DFT results

Formula	Space group	Method	Result
Ca2CrVO6	P2_1	r²SCAN+U	cell volume (Z = 2) 220.4 Å³
TaNb2Rh3	P4/mmm	MACE-MPA-0 (machine-learned potential)	cell volume 95.90 Å³; number of atoms in the cell 6
Ta2V2Cr3W5Mo4	I-42m	r²SCAN	cell volume 478.0 Å³; number of atoms in the cell 32
KTlLa2Se4	P2/m	r²SCAN+rVV10	cell volume 254.0 Å³; number of atoms in the cell 8; volume per atom 31.75 Å³
γ-Mg2GeO4	-	r²SCAN	cell volume (Z = 8) 560.6 Å³
Ba2CaSn3O9	Amm2	MACE-MPA-0 (machine-learned potential)	cell volume 428.1 Å³; number of formula units Z 2; volume per atom 14.27 Å³
Mg3PdZn8	R3m	r²SCAN	cell volume (hexagonal axes) 550.1 Å³; number of formula units Z 3; volume per atom 15.28 Å³
Ti2Rh3	I4/mmm	GGA-PBEsol	cell volume (10 atoms) 143.9 Å³
AgInTe2	I-42d	r²SCAN	cell volume (16 atoms) 545.8 Å³; volume per atom 34.11 Å³
AgTaSb2S6	P2_1/c	r²SCAN+rVV10	cell volume 909.6 Å³; number of atoms in the cell 40
CsCu2I3	Cmcm	r²SCAN+rVV10	cell volume 820.1 Å³; number of formula units Z 4
SrCa	Pm-3m	r²SCAN	cell volume 99.61 Å³; number of formula units Z 1